According to r²SCAN, Li4MnO3 [No. 8] has a cell volume V of 150.1 Å³, a number of atoms in the cell of 16 and a volume per atom of 9.380 Å³.
At the GGA-PBEsol level, PdNiAs [No. 189] shows a conventional cell volume of 121.5 Å³ and a number of formula units Z of 3.
At the r²SCAN level, LaScPd2Ga2 [No. 164] shows a unit cell volume (Z = 1) of 120.3 Å³.
At the r²SCAN level, Ca3NH3 [No. 221] shows a unit cell volume of 113.5 Å³ and a number of atoms in the cell of 7.
According to GGA-PBEsol, LaHgS2 [No. 51] has a unit cell volume (8 atoms) of 192.8 Å³.
According to r2SCAN+rVV10, CrPt2Ni [No. 123] has a unit-cell volume of 53.97 Å³, a number of formula units Z of 1 and a volume per atom of 13.49 Å³.
At the r²SCAN level, Na2Lu2B2TeO10 [No. 14] shows a unit-cell volume of 396.4 Å³, a number of formula units Z of 2 and a volume per atom of 11.66 Å³.
According to r²SCAN, InGa2N2As [No. 8] has a unit cell volume (12 atoms) of 191.2 Å³.
At the r²SCAN level, Ag2SeO4 [Fd-3m] shows a volume of the conventional unit cell of 760.5 Å³ and a number of formula units Z of 8.
At the PET-MAD-S 1.6+D3(BJ) (machine-learned potential) level, Li3AgCl4 [No. 160] shows a unit cell volume (hexagonal axes) of 512.4 Å³ and a number of formula units Z of 3.
According to HSE, La2SbTe [Cmme] has a volume of the unit cell of 1096 Å³ and a number of formula units Z of 8.
According to revPBE, AuCu2 [No. 164] has a conventional cell volume (3 atoms) of 44.46 Å³.
At the HSE level, strontium chloride (SrCl2) [No. 194] shows a volume of the unit cell (Z = 2) of 153.4 Å³ and a volume per atom of 25.57 Å³.
According to r2SCAN+U, MnGe2F6 [No. 84] has a conventional cell volume (18 atoms) of 384.5 Å³ and a volume per atom of 21.36 Å³.
At the r²SCAN level, ceria (cerium(IV) oxide) [No. 225] shows a cell volume V (Z = 4) of 160.5 Å³.
At the SevenNet-0 (machine-learned potential) level, HfZr3O8 [P-42m] shows a cell volume of 139.5 Å³ and a number of atoms in the cell of 12.
At the vdW-DF-cx level, K3RbSeO4 [No. 160] shows a cell volume V (hexagonal axes, Z = 3) of 591.7 Å³.
At the GGA-PBEsol level, YAgTe2 [No. 25] shows a unit cell volume of 108.6 Å³ and a number of atoms in the cell of 4.
According to GGA-PBE, AgCuCl2 [No. 156] has a unit cell volume (4 atoms) of 93.32 Å³ and a volume per atom of 23.33 Å³.
At the PET-OMat (a learned potential that was trained on PBE), at its own relaxed structure and not DFT's level, Ni2TiAl [Fm-3m] shows a unit cell volume (Z = 4) of 203.8 Å³.
According to GGA-PBEsol, NaLi2Zr3Rh3Sn3 [No. 44] has a unit cell volume (24 atoms) of 403.5 Å³ and a volume per atom of 16.81 Å³.
At the MACE-MPA-0 (machine-learned potential) level, rock-salt LaP [Fm-3m] shows a cell volume of 222.3 Å³ and a number of atoms in the cell of 8.
At the GGA-PBEsol level, ordered Ta0.5Nb0.5P [No. 187] shows a cell volume (4 atoms) of 62.12 Å³.
At the r²SCAN level, TiCoAl [I4mm] shows a cell volume V (Z = 2) of 80.41 Å³.